RuWN (P4/nmm)
functional: PBE
formation enthalpy: -0.03 eV atom⁻¹